Computed values

[HSE06+D3] Ti6BiS13Br in R3, rhombohedral: net moment per formula unit = 0.00 μB
[r2SCAN] VMn2P2O9 in I4cm, tetragonal: magnetic moment = 0.00 μB per formula unit